We ran PBEsol on tetragonal Pb₄CaSe₄S [I4/m, No. 87] and found that its unit cell volume (Z = 2) is 547.5 Å³ and its volume per atom is 27.37 Å³.

When monoclinic Al₃Cu [C2/m, No. 12] is calculated with PET-OMAD-S (machine-learned potential), the unit cell volume (8 atoms) is 117.7 Å³.

We ran SevenNet-l3i5 (machine-learned potential) on WRhNi6 [I4/mmm] and found that its unit cell volume (Z = 2) is 190.9 Å³.

When rhombohedral PbHgSTe [R3m, No. 160] is calculated with PBEsol, the unit cell volume (hexagonal axes, Z = 3) is 317.2 Å³ and the volume per atom is 26.43 Å³.

When orthorhombic scandium monosilicide (ScSi) [Pnma, No. 62] is calculated with r2SCAN, the unit cell volume is 144.8 Å³ and the number of atoms in the cell is 8.

When Fr2As3 [Fmmm] is calculated with PBEsol, the unit cell volume (40 atoms) is 1614 Å³.

When monoclinic cobalt metavanadate (CoV₂O₆) [P2₁/c, No. 14] is calculated with r2SCAN, the unit cell volume is 177.8 Å³ and the number of formula units Z is 2.

We ran r2SCAN on cubic BiPd₂Li [Fm-3m, No. 225] and found that its unit cell volume is 274.4 Å³ and its number of atoms in the cell is 16.

We ran PBEsol on tetragonal Cs₂SbO₃F [I4mm, No. 107] and found that its unit cell volume is 255.1 Å³ and its number of atoms in the cell is 14.

We ran PBE on monoclinic Co₈NdAs₂ [C2/m, No. 12] and found that its unit cell volume (22 atoms) is 295.9 Å³.

We ran r2SCAN+rVV10 on RbCu2Si [R-3m] and found that its unit cell volume (hexagonal axes) is 269.5 Å³ and its number of formula units Z is 3.

We ran r2SCAN on orthorhombic zinc thiogallate (ZnGa₂S₄) [Imma, No. 74] and found that its unit cell volume is 521.9 Å³ and its number of atoms in the cell is 28.

When HoCuS2 [Pnma] is calculated with r2SCAN, the unit cell volume is 325.8 Å³, the number of formula units Z is 4 and the volume per atom is 20.36 Å³.

When hexagonal W₃Nb₂C₂N₃ [P-6m2, No. 187] is calculated with SCAN, the unit cell volume (10 atoms) is 105.6 Å³.

When cubic hafnia [Fm-3m, No. 225] is calculated with SevenNet-l3i5 (machine-learned potential), the unit cell volume (Z = 4) is 130.8 Å³.

When Sc4InN5 [P4/nmm] is calculated with r2SCAN, the unit cell volume (80 atoms) is 930.4 Å³.

We ran r2SCAN on B1 titanium monocarbide and found that its unit cell volume is 81.27 Å³ and its number of formula units Z is 4.

We ran optB88-vdW on tetragonal Au₂Hf [I4/mmm, No. 139] and found that its unit cell volume is 111.8 Å³, its number of formula units Z is 2 and its volume per atom is 18.64 Å³.

When UPtGa5 [P4/mmm] is calculated with SevenNet-l3i5 (machine-learned potential), the unit cell volume is 130.6 Å³, the number of atoms in the cell is 7 and the volume per atom is 18.66 Å³.

When orthorhombic LaYO3 [Pnma] is calculated with PET-OMAD-S (machine-learned potential), the unit cell volume (20 atoms) is 304.3 Å³ and the volume per atom is 15.22 Å³.

When GeSeS3 [C2/c] is calculated with r2SCAN+rVV10, the unit cell volume is 1013 Å³ and the number of formula units Z is 8.

We ran MACE-MPA-0 (machine-learned potential) on trigonal Ti₃Nb₂HfN₆ [P312, No. 149] and found that its unit cell volume is 127.6 Å³ and its number of atoms in the cell is 12.

We ran PET-OMAD-S (machine-learned potential) on wurtzite gallium(III) phosphide and found that its unit cell volume (4 atoms) is 80.43 Å³.

When tetragonal AgLiBaGeSe₄ [I-4, No. 82] is calculated with r2SCAN, the unit cell volume (Z = 2) is 421.4 Å³.